Computed values

Within r²SCAN+rVV10, MgSbS₂Br in C2/m is found to have an ionisation energy of the monolayer of 6.22 eV, an electron affinity (EA) of a single layer of 4.20 eV, a vertical distance between the top and bottom atoms of a layer of 4.27 Å, an interlayer d-spacing of the bulk of 6.30 Å and a minimum interlayer atom–atom distance of 3.03 Å.

Ir₃Zn₈ in C2/m was studied in r2SCAN meta-GGA, where its elastic constant C46 equals -12.8 GPa.

RbLiSeO₃·2H₂O in P1 was studied in r2SCAN meta-GGA, where its formation energy per atom equals -1.35 eV atom⁻¹.

Within r2SCAN meta-GGA, ZnThN₂ in R-3m is found to have an average electron effective mass of 0.87 m0.

A (11-20) slab of NaBeSb in P6₃/mmc (film 6.2 angstroms in thickness) was studied in r2SCAN meta-GGA, where its E_vac − E_CBM equals 3.45 eV.

Within r2SCAN meta-GGA, a (100) slab of Zr₃Te in I-4 (top layer Zr, then Te) is found to have a workfunction of 3.23 eV.

Within r2SCAN meta-GGA, Y₃Ni₄Sn₂ in C2/m is found to have a density of states at the Fermi level with spin-orbit coupling of 0.55 per eV per atom.

A (101) slab of orthorhombic Cu₂GeSe₃ (top layer 2 Cu, then Ge) was studied in r2SCAN meta-GGA, where its workfunction equals 4.68 eV.

Within r2SCAN meta-GGA, BaMgPdSn₂ in P4/nmm is found to have a C_abs/V of a small sphere in water (400–700 nm) of 21 μm²/μm³ and a C_abs/V of a small sphere in water (700–1350 nm) of 9.2 μm²/μm³.

Within r2SCAN meta-GGA, YMnPt₆ in P4/mmm is found to have an Im ε_inter at ħω = 0.5 eV of 61, an Im ε_inter at ħω = 0.75 eV of 53, an Im ε_inter at ħω = 1 eV of 33, an Im ε_inter at ħω = 1.25 eV of 29, an Im ε_inter at ħω = 1.5 eV of 23 and an Im ε_inter at ħω = 2 eV of 24.

Within r2SCAN meta-GGA, Co2NiIr2 in P-1 is found to have a mean atoms-in-molecules (AIM) charge on Co of 0.36 e, a mean atoms-in-molecules (AIM) charge on Ni of 0.10 e and a mean atoms-in-molecules (AIM) charge on Ir of -0.41 e.

The Al_Cu defect in ordered CuAlSe₁.₅S₀.₅ in C2 (Δμ at the growth limit of lowest defect ΔH_f) was studied in r²SCAN with HSE06 band edges, where its defect formation energy at the valence band maximum (q = +2) equals -0.67 eV, its defect formation energy at the valence band maximum (q = 0) equals 2.63 eV, its defect formation energy at the valence band maximum (q = -1) equals 5.46 eV and its defect formation energy at the valence band maximum (q = -2) equals 8.07 eV.

Within r2SCAN meta-GGA, BiInO₄ in P2/c is found to have an In 5p electron count per atom (filled states) of 0.7, an occupied In 5p band center relative to the valence band maximum of -2.78 eV, an O 2p electron count per atom (filled states) of 4.9 and an occupied O 2p band center relative to the valence band maximum of -1.84 eV.

Within r2SCAN meta-GGA, GdCo₂In in Pmma is found to have a total magnetic moment per atom of 0.00 Bohr magnetons per atom.

Within r²SCAN+rVV10, Pb₂CeF₈ in C2/m is found to have an energy separation between the two highest valence bands of 0.10 eV.

Y2HfN3 in I4/mmm was studied in r2SCAN meta-GGA, where its mean atoms-in-molecules (AIM) charge on Y equals 1.88 e, its mean atoms-in-molecules (AIM) charge on Hf equals 2.17 e and its mean atoms-in-molecules (AIM) charge on N equals -1.97 e.

Within r²SCAN shifted to the HSE06 gap, AuScS2 in R-3m is found to have a static index of refraction (electronic only) of 2.55, an ε_∞ of 6.53, a refractive index at 589 nm of 2.75, a birefringence in the long-wavelength limit of 0.296, a birefringence Δn at 589 nm of 0.309 and a photon energy at which the direct absorption coefficient reaches 1 μm⁻¹ of 3.12 eV.

Within r2SCAN meta-GGA, DyNiB4 in I4/mmm is found to have an avg. Bader vol. (Dy) of 14.1 Å3, an avg. Bader vol. (Ni) of 11.2 Å3 and an avg. Bader vol. (B) of 8.6 Å3.

B33 HfNi in Cmcm was studied in PBEsol+SOC, where its intrinsic resistivity at 300 K equals 31.0 micro-ohm cm.

Si was studied in DD-RSH-CAM, where its calculated E_gap equals 1.08 eV. As measured, it has a band gap of 1.11 eV (300 K).

Within PBEsol+D3(BJ), ordered Mg₀.₅Cd₀.₅SnP₂ in I-4 (remark: doubtful: it includes the strain energy of another functional's geometry) is found to have a formation energy per atom of -0.14 eV atom⁻¹.

Within PET-MAD-S 1.6 (machine-learned potential), CaMgGa₃ in I-4m2 is found to have a bulk elastic modulus of 52 GPa.

RaMgPH in P3m1 was studied in r2SCAN meta-GGA, where its V/N equals 22.9 Å^3/atom.

Within r2SCAN meta-GGA, Sc₅MoN₆ in C2/m is found to have a mean atoms-in-molecules (AIM) charge on Sc of 1.85 e, a mean atoms-in-molecules (AIM) charge on Mo of 1.67 e and a mean atoms-in-molecules (AIM) charge on N of -1.82 e.

Within the study of doping limits (r²SCAN, against HSE06's band edges), h-YInO₃ is found to have an n-type pinning energy below the CBM of -0.86 eV and an E_F − E_V at the p-type doping limit of 0.97 eV.

Pm-3m TbMg(110) on P-4m2 InGaSb2(100) [zincblende (110)] was studied in r²SCAN+rVV10 (remark: this method failed a lab check: work of separation), where its work of separation equals 1.71 J/m2.

Within r2SCAN meta-GGA, CrFeNi₃ in C2/m is found to have a nearest-neighbour Fe–Ni distance of 2.43 Å, a shortest Ni–Ni distance of 2.48 Å and a nearest-neighbour Cr–Ni distance of 2.52 Å.

Cs₂TlFeF₆ in Fm-3m was studied in r²SCAN+U, where its mean local plus induced spin moment per Fe atom equals 5 Bohr magnetons.

Within r²SCAN+rVV10, a-Hf₀.₆₃Ta₀.₃₇O₂.₁₉ (remark: a learned potential made the glass) is found to have a mass per unit volume of 8.937 g/cm^3, a Young's modulus of elasticity of 136.321 GPa, an average number of nearest neighbors per cation of 6.286, a bond length (mean) of 2.065 Å and a ΔE_f of -3.452 eV atom⁻¹.

Within HSE06+D3, LaClAt₂ in R3m is found to have a calculated E_gap of 2.86 eV.

V in Fddd was studied in vdW-DF-cx, where its electronic density of states near the Fermi level (within about 0.2 eV) equals 1.325 states/eV per atom and its average electron speed at the Fermi level equals 3.928 10⁵ m/s.

N on Te's site in AgGaTeSe in Cc (in the growth that favours it most) was studied in r²SCAN+rVV10 with HSE06 band edges, where its energy of defect formation with the Fermi level at the gap centre equals 2.52 eV.